When η2-CuAl is calculated with GGA-PBEsol, the DOS near EF (about ±0.2 eV) is 0.210 states/eV per atom.
We ran r²SCAN+rVV10 with HSE06 band edges on Zr on the Tb site (Zr_Tb) in AlTbSr2Se5 (Cmc21) (remark: further charges may be stable) and found that its number of unpaired non-4f electrons (q = +1) is 0.00 and its number of unpaired non-4f electrons (q = 0) is 1.